Simulation summary

| Crystal | Space group | Method | Unit cell volume [Å³] | Number of formula units Z | Volume per atom [Å³] |
|---|---|---|---|---|---|
| Pd4CdSc | F-43m | mBEEF | 404.0 | 4 | 16.83 |